{"formula": "Hf5CN4", "sg": "R-3m", "xc": "r²SCAN", "average volume per atom [Å³ per atom]": 12}
{"formula": "Ba₂MgIn₃", "sg": "Cm", "xc": "HSE", "mean density of states in a window of roughly ±0.2 eV centred on E_F [states/eV per atom]": 0.414}
{"formula": "SrLaAgS₃", "sg": "Cmcm", "xc": "r2SCAN+rVV10", "remark": "has imaginary modes", "most imaginary phonon frequency [cm-1]": -33, "frequency of the highest phonon mode [cm-1]": 289, "highest LO phonon frequency at Γ [cm-1]": 289}
{"formula": "Li₂UN₂", "sg": "P3̄m1", "xc": "HSE", "remark": "doubtful", "calculated band-gap energy [eV]": 1.3}
{"formula": "CsInS₂", "sg": "R3̄m", "xc": "r2SCAN+rVV10", "average volume per atom [Å³ per atom]": 27}
{"formula": "(1 0 2) CdBeS₂ surface", "sg": "I4̄2d", "xc": "r2SCAN+rVV10", "E_vac − E_VBM [eV]": 6.5}
{"formula": "ordered Ga₀.₅Al₀.₅N", "sg": "P3m1", "case": "gallium vacancy (V_Ga)", "xc": "r2SCAN with HSE06 band edges", "zero-phonon line (ZPL) for electron capture at q = 0 [eV]": 2.43, "structural relaxation energy after a defect of charge 0 captures an electron [eV]": 0.52, "avg. phonon energy (e⁻ capture at q = 0) [meV]": 60, "lower limit of the Huang-Rhys parameter for electron capture at q = 0": 8.7, "classical electron capture barrier for charge state 0 [eV]": 1.73, "peak emission energy E_em for electron capture at charge 0 (if radiative) [eV]": 1.90}
{"formula": "Ba₃Cu₂Cd₂Sb₄", "sg": "P3̄m1", "xc": "r2SCAN+rVV10", "V_zz at the Cu nucleus [×10²¹ V/m²]": 7.90, "Cu quadrupolar asymmetry parameter η_Q": 0.00, "Cu NQCC (absolute value) [MHz]": 42.1, "highest zero-field quadrupole resonance frequency of the Cu nuclei [MHz]": 21.0, "V_zz at the Cd nucleus [×10²¹ V/m²]": 3.07, "Cd quadrupolar asymmetry parameter η_Q": 0.00}